{"compound": "Fe4Hf5Pd", "space_group": "P4/mmm, #123", "method": "DFT (r2SCAN)", "remark": "metallic, and in good metals electrons carry most of the heat", "B/G ratio": 2.25, "longitudinal elastic wave velocity (vl) [km/s]": 4.40, "transverse elastic wave velocity vt [km/s]": 2.32, "average elastic wave velocity vm [km/s]": 2.60, "ΘD [K]": 306, "glass limit of κ_lat [W/mK]": 0.79}